When ScZnAl2 [Ama2] is calculated with DFT (r2SCAN) (remark: metallic, and in good metals electrons carry most of the heat), the ratio of bulk modulus to shear modulus is 1.60, the P-wave velocity V_P is 6.36 km s⁻¹, the S-wave velocity V_S is 3.71 km s⁻¹, the v_m is 4.11 km s⁻¹, the T_Debye is 478 K and the glass limit of κ_lat is 1.2 W m-1 K-1.
When Cd3Cl12MgRb4 [Im-3m] is calculated with r2SCAN+rVV10, the energy above the hull (EAH) is 21 meV atom⁻¹, the atomisation energy per atom is 3.17 eV/atom and the density is 3.48 g/cm^3.
We ran DFT (r2SCAN) on BiO3Sb [Pna2_1] and found that its Wulff shape elongation is 1.76.
When a vacancy on the Cd sublattice in BeCdSe2 [Pna2_1] is calculated with r2SCAN with HSE06 band edges, the ZPL position for electron capture by a center of charge -1 is 1.68 eV, the Franck–Condon relaxation energy on electron trapping by the -1 charge state is 0.34 eV, the mean phonon energy E_ph for capture of an electron by the -1 charge state is 43 meV, the lower bound on the Huang–Rhys factor S for electron capture in charge state -1 is 7.9, the classical NMP barrier (e⁻ capture, initial charge state -1) is 1.31 eV and the emission peak energy for radiative electron capture in charge state -1 is 1.34 eV.
When Zr2CoZn [P4/mmm] is calculated with DFT (r2SCAN), the density of electronic states at ε_F is 0.50 per eV per atom.
When AlGeTe [R-3m] is calculated with r2SCAN+rVV10, the bulk modulus is 32 GPa.
We ran DFT (r2SCAN) on Sm2O2S [P-3m1] (at 300 K) and found that its median heat-carrier MFP is 70 nm, its median group velocity of heat-carrying phonons is 2.7 km s⁻¹ and its median τ_ph (heat carriers) is 24 ps.
When R-3m Th3N4(0001) on P41212 TeO2(110) is calculated with r2SCAN+rVV10 with HSE06 band edges, the VBO (Th3N4 relative to TeO2) is 1.80 eV and the CBO (Th3N4 relative to TeO2) is -0.09 eV.